Simulation summary

* Rb2TaOCl5 (I4mm): HSE06 calculated lowest direct bandgap 3.93 eV, calculated band gap in the presence of spin-orbit coupling 3.88 eV, calculated smallest direct gap including spin–orbit coupling (SOC) 3.89 eV
* BaHo2CuO5 (barium holmium copper oxide) (Pnma): B3LYP (remark: 4f levels left out) calculated lowest direct bandgap 3.67 eV